DFT-r2SCAN run on K3NaRu2O8 in P-3m1, trigonal finished: theoretical density = 3.37 g cm⁻³, energy above the convex hull of competing phases = 26 meV atom⁻¹, crystal binding energy relative to isolated atoms = 4.25 eV per atom